{"compound": "MoRu2Ni2", "space_group": "Fmm2", "method": "optB88-vdW", "volume of the conventional unit cell (Z = 4) [Å³]": 262.1, "volume per atom [Å³]": 13.10}
{"compound": "AlGa3N4", "space_group": "I-42m", "method": "DFT-PBEsol", "unit-cell volume [Å³]": 178.3, "number of formula units Z": 2, "volume per atom [Å³]": 11.15}
{"compound": "HfOsIrAl", "space_group": "F-43m", "method": "PET-OMAD-S+D3(BJ) (machine-learned potential)", "cell volume (16 atoms) [Å³]": 237.1}
{"compound": "CsNaHgSe2", "space_group": "I-4m2", "method": "DFT-HSE06", "cell volume (Z = 2) [Å³]": 313.1}
{"compound": "SrPtSn3", "space_group": "I4mm", "method": "DFT-PBE", "unit-cell volume [Å³]": 270.0, "number of formula units Z": 2}
{"compound": "ScHg4H3", "space_group": "P3m1", "method": "DFT-PBEsol", "unit cell volume [Å³]": 132.1, "number of atoms in the cell": 8}
{"compound": "Ge2Sb2S5", "space_group": "Cm", "method": "DFT (LDA)", "cell volume [Å³]": 394.7, "number of formula units Z": 2}
{"compound": "AlNbO4", "space_group": "C2/c", "method": "DFT-HSE06", "cell volume [Å³]": 224.6, "number of atoms in the cell": 24}